Calculated properties

formula & space group & functional & plasma frequency (r2SCAN, with any SOC correction) [eV] \\
\hline
hexagonal Y-Pt-In compound YPtIn & #189 & the bands' velocities (r2SCAN, with PBEsol's spin-orbit correction) & 3.45 \\